Computed values

- Ti3Pd12Hg (P4/mmm): DFT (r2SCAN) volume 15.1 Å³/atom